Computed values

TlAg₂VCl₆ in P1, #1
functional: r²SCAN+U+rVV10
nearest neighbours (V–Cl): 2.37 Å
nearest neighbours (Ag–Cl): 2.64 Å
nearest neighbours (Tl–Cl): 3.02 Å

SrIr₂GaSi in P4/nmm, #129
functional: DFT (r2SCAN)
nearest neighbours (Ir–Si): 2.43 Å
nearest neighbours (Ir–Ga): 2.56 Å
nearest neighbours (Sr–Ir): 3.17 Å

SrMgNiGa in R3m, #160
functional: DFT (r2SCAN)
nearest neighbours (Ni–Ga): 2.48 Å
nearest neighbours (Mg–Ni): 2.66 Å
nearest neighbours (Sr–Mg): 3.26 Å

ThPtIn in P-62m
functional: DFT (r2SCAN)
nearest neighbours (Pt–In): 2.81 Å
nearest neighbours (Th–Pt): 3.10 Å

Ag2SiTe3 in P21/c
functional: r²SCAN+rVV10
nearest neighbours (Si–Te): 2.48 Å
nearest neighbours (Ag–Te): 2.78 Å

La2MgGa in P4/mmm
functional: DFT (r2SCAN)
nearest neighbours (La–Ga): 3.34 Å
nearest neighbours (La–Mg): 3.34 Å

FeCo2 in P-1
functional: DFT (r2SCAN)
nearest neighbours (Co–Co): 2.41 Å
nearest neighbours (Fe–Co): 2.43 Å

HfCo₂Au in P4/mmm, #123
functional: DFT (r2SCAN)
nearest neighbours (Co–Au): 2.68 Å
nearest neighbours (Hf–Co): 2.68 Å

CuNiMnS₄ in Imma, #74
functional: DFT (r2SCAN)
nearest neighbours (Cu–S): 2.24 Å
nearest neighbours (Mn–S): 2.32 Å
nearest neighbours (Ni–S): 2.32 Å

ScRh₆Al₅ in Cmmm, #65
functional: DFT (r2SCAN)
nearest neighbours (Rh–Al): 2.57 Å
nearest neighbours (Sc–Rh): 2.65 Å

ScTa₂Co₉ in R3̄m, #166
functional: DFT (r2SCAN)
nearest neighbours (Co–Co): 2.36 Å
nearest neighbours (Sc–Co): 2.74 Å
nearest neighbours (Ta–Co): 2.75 Å

ZrN in P6₃/mmc, #194
functional: DFT (r2SCAN)
nearest neighbours (Zr–N): 2.29 Å

NH₄La(C₂O₄)₂ in P2₁/c, #14
functional: r²SCAN+rVV10
nearest neighbours (N–H): 1.02 Å
nearest neighbours (C–O): 1.25 Å
nearest neighbours (La–O): 2.48 Å

MnFe₃P₄ in Pm, #6
functional: DFT (r2SCAN)
nearest neighbours (Fe–P): 2.21 Å
nearest neighbours (Mn–P): 2.25 Å

Ag₅ZnSb in P4/mmm, #123
functional: DFT (r2SCAN)
nearest neighbours (Ag–Ag): 2.85 Å
nearest neighbours (Ag–Zn): 2.85 Å
nearest neighbours (Ag–Sb): 2.91 Å

LaAlSi₂ in P3̄m1, #164
functional: DFT (r2SCAN)
nearest neighbours (Si–Si): 2.41 Å
nearest neighbours (Al–Si): 2.51 Å
nearest neighbours (La–Si): 3.15 Å

La₄Pd₇Au in P1̄, #2
functional: DFT (r2SCAN)
nearest neighbours (Pd–Pd): 2.76 Å
nearest neighbours (Pd–Au): 2.77 Å
nearest neighbours (La–Pd): 2.81 Å

Sr₂RhZnN in P4/mmm, #123
functional: DFT (r2SCAN)
nearest neighbours (Rh–N): 1.90 Å
nearest neighbours (Sr–N): 2.69 Å
nearest neighbours (Sr–Zn): 3.29 Å

La2AuInSe5 in Cmc21
functional: r²SCAN+rVV10
nearest neighbours (Au–Se): 2.47 Å
nearest neighbours (In–Se): 2.59 Å
nearest neighbours (La–Se): 3.05 Å

La₅Sc₄Ag₄ in I4/m, #87
functional: DFT (r2SCAN)
nearest neighbours (Sc–Ag): 2.76 Å
nearest neighbours (La–Ag): 3.12 Å

NiRhCu in P21/m
functional: DFT (r2SCAN)
nearest neighbours (Cu–Cu): 2.51 Å
nearest neighbours (Ni–Cu): 2.54 Å
nearest neighbours (Ni–Rh): 2.54 Å

W₂CuAl₅ in P4/mmm, #123
functional: DFT (r2SCAN)
nearest neighbours (Al–Al): 2.66 Å
nearest neighbours (W–Al): 2.66 Å
nearest neighbours (W–Cu): 2.66 Å

K3EuSi2O7 in P63/mmc
functional: DFT (r2SCAN)
nearest neighbours (Si–O): 1.62 Å
nearest neighbours (Eu–O): 2.30 Å
nearest neighbours (K–O): 2.83 Å

La₂Ni₄AuGe₃ in P4̄m2, #115
functional: DFT (r2SCAN)
nearest neighbours (Ni–Ge): 2.36 Å
nearest neighbours (Ni–Au): 2.51 Å
nearest neighbours (La–Ni): 3.20 Å

inverse perovskite LiBaH₃
functional: DFT (r2SCAN)
nearest neighbours (Li–H): 2.00 Å
nearest neighbours (Ba–H): 2.83 Å

Y₆Ge₂Te₃Se in C2/m, #12
functional: r²SCAN+rVV10
nearest neighbours (Y–Ge): 2.81 Å
nearest neighbours (Y–Se): 2.93 Å
nearest neighbours (Y–Te): 3.09 Å

TiVTc₂ in Fm3̄m, #225
functional: DFT (r2SCAN)
nearest neighbours (Ti–Tc): 2.64 Å
nearest neighbours (V–Tc): 2.64 Å

YPt₅ in P6/mmm, #191
functional: DFT (r2SCAN)
nearest neighbours (Pt–Pt): 2.65 Å
nearest neighbours (Y–Pt): 3.06 Å

HfZr2Pt4Sb4 in I-42m
functional: DFT (r2SCAN)
nearest neighbours (Hf–Pt): 2.66 Å
nearest neighbours (Pt–Sb): 2.71 Å
nearest neighbours (Zr–Pt): 2.71 Å

CaZn₂Si₂O₇·H₂O in Aea2, #41
functional: DFT (r2SCAN)
nearest neighbours (H–O): 0.98 Å
nearest neighbours (Si–O): 1.61 Å
nearest neighbours (Zn–O): 1.94 Å
nearest neighbours (Ca–O): 2.29 Å

Ta₂NbRu₃ in P4/mmm, #123
functional: DFT (r2SCAN)
nearest neighbours (Ta–Ru): 2.63 Å
nearest neighbours (Nb–Ru): 2.89 Å

C3H8CuN2O4 in P21/c
functional: r²SCAN+rVV10
nearest neighbours (N–H): 1.02 Å
nearest neighbours (H–C): 1.09 Å
nearest neighbours (N–O): 1.23 Å
nearest neighbours (C–O): 1.41 Å
nearest neighbours (Cu–O): 1.93 Å